DFT results

formula  space group  system  theory  remark  result
rhombohedral MgLa$_2$FeSe$_6$  No. 148  -  BEEF-vdW  -  net magnetic moment 0.13 μB/atom
hexagonal RaMnH$_9$  No. 194  -  r²SCAN  -  formation energy -0.18 eV/atom
trigonal BaSrPt$_2$Ga$_2$  No. 164  (11$\bar{2}$0) surface, 4.4 Å film  r²SCAN  -  work function 2.74 eV
tetragonal LaY$_2$Cu  No. 123  -  PBEsol+SOC  -  density of states within about 0.2 eV of the Fermi level 1.400 states/eV per atom; mean Fermi velocity 2.675 10⁵ m/s
K2SrBe2F8  R-3m  holes  r²SCAN + SOC  The holes are so heavy that they may hop rather than move in bands, which the calculation assumes  Seebeck coefficient at 900 K (doping 1e+18 per cm³) 936 μV/K; Seebeck coefficient at 900 K (doping 1e+19 per cm³) 738 μV/K; Seebeck coefficient at 900 K (doping 1e+20 per cm³) 539 μV/K; Seebeck coefficient at 900 K (doping 1e+21 per cm³) 342 μV/K
rhombohedral LaFCl$_2$  No. 160  +1.5% uniaxial strain along [1-100]  PET-MAD-S 1.6+D3(BJ) (machine-learned potential)  -  energy relative to the unstrained cell 1.243 meV/atom; uniaxial stress, positive in tension 1.136 GPa
triclinic TaNb$_3$Mn$_8$  No. 1  -  r²SCAN  -  elastic constant (C24) 0.7 GPa; elastic constant (C25) -0.5 GPa; elastic constant (C26) -2.2 GPa; elastic constant (C34) 0.4 GPa; elastic constant (C35) 0.4 GPa; elastic constant (C36) -0.5 GPa
a-ZnSnO$_3$  -  H$_\text{O}$, mean over sites  HSE  this method failed its lab check; a learned potential made the glass; often metastable  transition level above valence band (+1/-1) 2.76 eV; transition level below conduction band (+1/-1) -0.29 eV